DFT results

r2SCAN with HSE06 band edges gives a La_i center in H-type lanthanum pyrosilicate (remark: further charges may be stable) a ZPL (h⁺ capture at q = +2) of 4.58 eV, a lattice relaxation energy for hole capture by the +2 charge state of 0.75 eV, an average vibrational quantum for hole capture by a center of charge +2 of 64 meV, a HR factor S, lower limit (h⁺ capture, charge state +2) of 11.6, a classical energy barrier for hole capture by multiphonon emission at charge +2 of 4.90 eV and an emission maximum assuming radiative hole capture by a center of charge +2 of 3.83 eV.
hybrid DFT (HSE06) gives a N_i center in cubic diamond (carbon) a ZPL (h⁺ capture at q = -1) of 4.00 eV, a lattice relaxation energy for hole capture by the -1 charge state of 0.07 eV, an emission maximum assuming radiative hole capture by a center of charge -1 of 3.94 eV and an emission FWHM at 300 K for hole capture in charge state -1 of 0.14 eV.
r2SCAN with HSE06 band edges gives a C_O center in Pr2(HPO3)3·H2O in P21/c (reduced coordinates (0.34, 0.12, 0.8), position 4e) a ZPL (h⁺ capture at q = -2) of 4.14 eV, a lattice relaxation energy for hole capture by the -2 charge state of 1.82 eV, an average vibrational quantum for hole capture by a center of charge -2 of 62 meV, a classical energy barrier for hole capture by multiphonon emission at charge -2 of 0.74 eV, an emission maximum assuming radiative hole capture by a center of charge -2 of 2.32 eV and an emission FWHM at 300 K for hole capture in charge state -2 of 0.87 eV.
r2SCAN with HSE06 band edges predicts that O on F's site in PtF4 in Fdd2 (site 16b at 0.12 0.09 0.26) has a ZPL (h⁺ capture at q = -1) of 2.71 eV, a lattice relaxation energy for hole capture by the -1 charge state of 0.21 eV, an average vibrational quantum for hole capture by a center of charge -1 of 62 meV, a HR factor S, lower limit (h⁺ capture, charge state -1) of 3.3, a classical energy barrier for hole capture by multiphonon emission at charge -1 of 7.59 eV and an emission maximum assuming radiative hole capture by a center of charge -1 of 2.51 eV.